Simulation summary

Crystal & Symmetry & Theory & Gap slope with pressure [meV/GPa] & Calculated gap slope with log volume [eV] & Calculated least direct gap slope with log volume [eV] & Hydrostatic bulk modulus [GPa] \\
\hline
NaSb3F10 & P63 & r²SCAN & -64.8 & 1.27 & 1.24 & 19.6 \\